Task: estimate the r2SCAN+DMFT at 600 K with a fixed double counting result for NbV5Hg2 [P-4m2] (double counting: fixed, bands: r2scan, kelvin: 600).
Answer: smaller of the magnetic-ion shares of the valence and conduction band edge states in DMFT, taken as 0 when no gap exists or a wide band sets it 0.00 % and electronic heat capacity coefficient by DMFT 74.4 mJ/(mol K²)

Task: estimate the r2SCAN+DMFT at 600 K with a fixed double counting result for CoRu [Pmma].
Answer: smaller of the magnetic-ion shares of the valence and conduction band edge states in DMFT, taken as 0 when no gap exists or a wide band sets it 0.00 % and electronic heat capacity coefficient by DMFT 12.8 mJ/(mol K²)

Task: estimate the PBEsol+DMFT at 600 K with a fixed double counting result for Ti5Mn4 [I4/mmm] (double counting: fixed, bands: pbesol, kelvin: 600).
Answer: smaller of the magnetic-ion shares of the valence and conduction band edge states in DMFT, taken as 0 when no gap exists or a wide band sets it 0.00 % and electronic heat capacity coefficient by DMFT 39.6 mJ/(mol K²)

Q: What does PBEsol+DMFT at 600 K with a fixed double counting give for Ti3GaN [Cmcm]?
A: The smaller of the magnetic-ion shares of the valence and conduction band edge states in DMFT, taken as 0 when no gap exists or a wide band sets it is 0.00 % and the electronic heat capacity coefficient by DMFT is 8.60 mJ/(mol K²).

Task: estimate the r2SCAN+DMFT at 600 K with a fixed double counting result for VCo [Pm-3m].
Answer: smaller of the magnetic-ion shares of the valence and conduction band edge states in DMFT, taken as 0 when no gap exists or a wide band sets it 0.00 % and electronic heat capacity coefficient by DMFT 23.0 mJ/(mol K²)

Task: estimate the PBEsol+DMFT at 600 K with a fixed double counting result for Mn3NiSi4 [P21] (double counting: fixed, bands: pbesol, kelvin: 600).
Answer: smaller of the magnetic-ion shares of the valence and conduction band edge states in DMFT, taken as 0 when no gap exists or a wide band sets it 0.00 % and electronic heat capacity coefficient by DMFT 37.6 mJ/(mol K²)

Task: estimate the r2SCAN+DMFT at 600 K with a fixed double counting result for La2Co3CuGe4 [P-4m2].
Answer: smaller of the magnetic-ion shares of the valence and conduction band edge states in DMFT, taken as 0 when no gap exists or a wide band sets it 0.00 % and electronic heat capacity coefficient by DMFT 48 mJ/(mol K²)

Q: What does PBEsol+DMFT at 600 K with a fixed double counting give for YNi5 [P6/mmm]?
A: The smaller of the magnetic-ion shares of the valence and conduction band edge states in DMFT, taken as 0 when no gap exists or a wide band sets it is 0.00 % and the electronic heat capacity coefficient by DMFT is 35.4 mJ/(mol K²).
Measurements on YNi5 (P6/mmm) find a Sommerfeld coefficient of 36.42 mJ/(mol K²) (Haucke compound, polycrystal, low-temperature calorimetry).

Q: What does PBEsol+DMFT at 600 K with a fixed double counting give for Ti3VFe4Sb4 [Pm]?
A: The smaller of the magnetic-ion shares of the valence and conduction band edge states in DMFT, taken as 0 when no gap exists or a wide band sets it is 0.00 % and the electronic heat capacity coefficient by DMFT is 96 mJ/(mol K²).

Task: estimate the PBEsol+DMFT at 600 K with a fixed double counting result for ScFe4Si2 [Pnnm].
Answer: smaller of the magnetic-ion shares of the valence and conduction band edge states in DMFT, taken as 0 when no gap exists or a wide band sets it 0.00 % and electronic heat capacity coefficient by DMFT 90.3 mJ/(mol K²)

Task: estimate the PBEsol+DMFT at 600 K with a fixed double counting result for Sc3NiC4 [Immm].
Answer: smaller of the magnetic-ion shares of the valence and conduction band edge states in DMFT, taken as 0 when no gap exists or a wide band sets it 0.00 % and electronic heat capacity coefficient by DMFT 5.28 mJ/(mol K²)
In the lab, Sc3NiC4 (Immm) shows a Sommerfeld coefficient of 7.704 mJ/(mol K²) (specific heat).

Q: What does r2SCAN+DMFT at 600 K with a fixed double counting give for PrCoIn2 [Cmmm] (double counting: fixed, bands: r2scan, kelvin: 600) (remark: 4f levels left out)?
A: The smaller of the magnetic-ion shares of the valence and conduction band edge states in DMFT, taken as 0 when no gap exists or a wide band sets it is 0.00 % and the electronic heat capacity coefficient by DMFT is 10.4 mJ/(mol K²).

Q: What does r2SCAN+DMFT at 600 K with a fixed double counting give for V8MoCr2 [C2/m]?
A: The smaller of the magnetic-ion shares of the valence and conduction band edge states in DMFT, taken as 0 when no gap exists or a wide band sets it is 0.00 % and the electronic heat capacity coefficient by DMFT is 44 mJ/(mol K²).

Task: estimate the PBEsol+DMFT at 600 K with a fixed double counting result for TiMoB2 [Amm2].
Answer: smaller of the magnetic-ion shares of the valence and conduction band edge states in DMFT, taken as 0 when no gap exists or a wide band sets it 0.00 % and electronic heat capacity coefficient by DMFT 1.816 mJ/(mol K²)

Task: estimate the r2SCAN+DMFT at 600 K with a fixed double counting result for Y6Fe3Ni [R-3m] (double counting: fixed, bands: r2scan, kelvin: 600).
Answer: smaller of the magnetic-ion shares of the valence and conduction band edge states in DMFT, taken as 0 when no gap exists or a wide band sets it 0.00 % and electronic heat capacity coefficient by DMFT 63 mJ/(mol K²)

Task: estimate the r2SCAN+DMFT at 600 K with a fixed double counting result for B2 VMn (double counting: fixed, bands: r2scan, kelvin: 600).
Answer: smaller of the magnetic-ion shares of the valence and conduction band edge states in DMFT, taken as 0 when no gap exists or a wide band sets it 0.00 % and electronic heat capacity coefficient by DMFT 1.4 mJ/(mol K²)

Task: estimate the r2SCAN+DMFT at 600 K with a fixed double counting result for V10Si6B [P-31m].
Answer: smaller of the magnetic-ion shares of the valence and conduction band edge states in DMFT, taken as 0 when no gap exists or a wide band sets it 0.00 % and electronic heat capacity coefficient by DMFT 32 mJ/(mol K²)

Task: estimate the PBEsol+DMFT at 600 K with a fixed double counting result for Ti3GeC [Cmcm].
Answer: smaller of the magnetic-ion shares of the valence and conduction band edge states in DMFT, taken as 0 when no gap exists or a wide band sets it 0.00 % and electronic heat capacity coefficient by DMFT 9.05 mJ/(mol K²)

Q: What does PBEsol+DMFT at 600 K with a fixed double counting give for DyV2Ga4 [I4/mmm] (remark: 4f levels left out)?
A: The smaller of the magnetic-ion shares of the valence and conduction band edge states in DMFT, taken as 0 when no gap exists or a wide band sets it is 0.00 % and the electronic heat capacity coefficient by DMFT is 13.65 mJ/(mol K²).

Q: What does PBEsol+DMFT at 600 K with a fixed double counting give for BaMgCo4P4 [P4/mmm] (double counting: fixed, bands: pbesol, kelvin: 600)?
A: The smaller of the magnetic-ion shares of the valence and conduction band edge states in DMFT, taken as 0 when no gap exists or a wide band sets it is 0.00 % and the electronic heat capacity coefficient by DMFT is 29 mJ/(mol K²).

Q: What does r2SCAN+DMFT at 600 K with a fixed double counting give for VTe2 [C2/m]?
A: The smaller of the magnetic-ion shares of the valence and conduction band edge states in DMFT, taken as 0 when no gap exists or a wide band sets it is 0.00 % and the electronic heat capacity coefficient by DMFT is 19.8 mJ/(mol K²).

Q: What does PBEsol+DMFT at 600 K with a fixed double counting give for Ti2Ta3B6 [Amm2] (double counting: fixed, bands: pbesol, kelvin: 600)?
A: The smaller of the magnetic-ion shares of the valence and conduction band edge states in DMFT, taken as 0 when no gap exists or a wide band sets it is 0.00 % and the electronic heat capacity coefficient by DMFT is 5.20 mJ/(mol K²).

Task: estimate the r2SCAN+DMFT at 600 K with a fixed double counting result for Ti6InSb [Pm-3].
Answer: smaller of the magnetic-ion shares of the valence and conduction band edge states in DMFT, taken as 0 when no gap exists or a wide band sets it 0.00 % and electronic heat capacity coefficient by DMFT 37.36 mJ/(mol K²)

Q: What does PBEsol+DMFT at 600 K with a fixed double counting give for Ti3AlC2 [P63/mmc]?
A: The smaller of the magnetic-ion shares of the valence and conduction band edge states in DMFT, taken as 0 when no gap exists or a wide band sets it is 0.00 % and the electronic heat capacity coefficient by DMFT is 4.62 mJ/(mol K²).
When it is measured, the Sommerfeld coefficient is 4.5 mJ/(mol K²) (MAX phase, low-temperature heat capacity).

Task: estimate the r2SCAN+DMFT at 600 K with a fixed double counting result for Ti4CoSb2 [I4/mcm].
Answer: smaller of the magnetic-ion shares of the valence and conduction band edge states in DMFT, taken as 0 when no gap exists or a wide band sets it 0.00 % and electronic heat capacity coefficient by DMFT 9.38 mJ/(mol K²)

Task: estimate the r2SCAN+DMFT at 600 K with a fixed double counting result for CoBeB [Cc] (double counting: fixed, bands: r2scan, kelvin: 600).
Answer: smaller of the magnetic-ion shares of the valence and conduction band edge states in DMFT, taken as 0 when no gap exists or a wide band sets it 0.00 % and electronic heat capacity coefficient by DMFT 2.7 mJ/(mol K²)

Task: estimate the PBEsol+DMFT at 600 K with a fixed double counting result for Ti4NiBi2 [I4/mcm].
Answer: smaller of the magnetic-ion shares of the valence and conduction band edge states in DMFT, taken as 0 when no gap exists or a wide band sets it 0.00 % and electronic heat capacity coefficient by DMFT 30.73 mJ/(mol K²)

Q: What does PBEsol+DMFT at 600 K with a fixed double counting give for NaTi4Te8 [R-3m]?
A: The smaller of the magnetic-ion shares of the valence and conduction band edge states in DMFT, taken as 0 when no gap exists or a wide band sets it is 0.00 % and the electronic heat capacity coefficient by DMFT is 25.0 mJ/(mol K²).

Task: estimate the r2SCAN+DMFT at 600 K with a fixed double counting result for Mn3AlC [Pm-3m] (double counting: fixed, bands: r2scan, kelvin: 600).
Answer: smaller of the magnetic-ion shares of the valence and conduction band edge states in DMFT, taken as 0 when no gap exists or a wide band sets it 0.00 % and electronic heat capacity coefficient by DMFT 53.5 mJ/(mol K²)

Task: estimate the r2SCAN+DMFT at 600 K with a fixed double counting result for Ti5VC6 [C2/m].
Answer: smaller of the magnetic-ion shares of the valence and conduction band edge states in DMFT, taken as 0 when no gap exists or a wide band sets it 0.00 % and electronic heat capacity coefficient by DMFT 6.8 mJ/(mol K²)

Task: estimate the PBEsol+DMFT at 600 K with a fixed double counting result for V2C [Pbcn].
Answer: smaller of the magnetic-ion shares of the valence and conduction band edge states in DMFT, taken as 0 when no gap exists or a wide band sets it 0.00 % and electronic heat capacity coefficient by DMFT 4.62 mJ/(mol K²)
Measurements on VC0.5 (alloy, orthorhombic, Pbcn) find a Sommerfeld coefficient of 2.27 mJ/(mol K²).

Task: estimate the PBEsol+DMFT at 600 K with a fixed double counting result for KAu4Sn6 [Fddd].
Answer: smaller of the magnetic-ion shares of the valence and conduction band edge states in DMFT, taken as 0 when no gap exists or a wide band sets it 0.00 % and electronic heat capacity coefficient by DMFT 9.0 mJ/(mol K²)